DFT results

At the r²SCAN level, Y2Zn3Ge4 (space group Cmce) shows a bandwidth of hyperbolic dispersion of 0.00 eV and an interband ε_2 averaged over 800–2500 nm of 41.
At the r²SCAN level, Ga2NiTm (space group Cmcm, No. 63) shows a bandwidth of hyperbolic dispersion of 0.00 eV and an interband ε_2 averaged over 800–2500 nm of 26.
At the r²SCAN level, Rh3MgY2Ge4 (space group P-4m2, No. 115) shows a bandwidth of hyperbolic dispersion of 0.00 eV and an interband ε_2 averaged over 800–2500 nm of 35.
At the r²SCAN level, Ag6Ca2Ba (space group P6/mmm, No. 191) shows a bandwidth of hyperbolic dispersion of 0.00 eV and an interband ε_2 averaged over 800–2500 nm of 23.